Simulation summary

| Crystal | Space group | Functional | Result |
|---|---|---|---|
| W2FeB2 | P4/mbm, #127 | TPSS | volume of the conventional unit cell 104.5 Å³; number of atoms in the cell 10; volume per atom 10.45 Å³ |
| Y2HfO5 | P-1, #2 | r²SCAN | volume of the conventional unit cell 431.4 Å³; number of atoms in the cell 32 |
| Au2Cu | P-1 | vdW-DF3-opt1 | volume of the conventional unit cell 46.05 Å³; number of atoms in the cell 3 |
| rocksalt hafnium mononitride | Fm-3m, #225 | r²SCAN | volume of the conventional unit cell 91.82 Å³; number of atoms in the cell 8 |
| AlO(OH) | R3m | r2SCAN+rVV10 | volume of the conventional unit cell (hexagonal axes, 12 atoms) 93.60 Å³ |
| Zn2Sn2AsSb3 | C2 | HSE06 | volume of the conventional unit cell (16 atoms) 480.9 Å³ |
| yttrium(III) chloride | R-3, #148 | r2SCAN+D4 | volume of the conventional unit cell (hexagonal axes) 737.5 Å³; number of atoms in the cell 24 |
| Zr4TiSe5 | C2/m, #12 | r²SCAN | volume of the conventional unit cell 429.5 Å³; number of atoms in the cell 20 |
| sodium scandium tetrafluoride | I4_1/a, #88 | r²SCAN | volume of the conventional unit cell (24 atoms) 282.5 Å³ |
| Y2Fe2Br | P-6m2, #187 | r²SCAN | volume of the conventional unit cell (Z = 1) 109.3 Å³; volume per atom 21.86 Å³ |
| CaPtAs2O8 | C2/m, #12 | PET-MAD-S 1.6 (machine-learned potential) | volume of the conventional unit cell 312.0 Å³; number of atoms in the cell 24 |
| LuAlTa2O8 | P2 | r²SCAN | volume of the conventional unit cell 136.0 Å³; number of atoms in the cell 12; volume per atom 11.33 Å³ |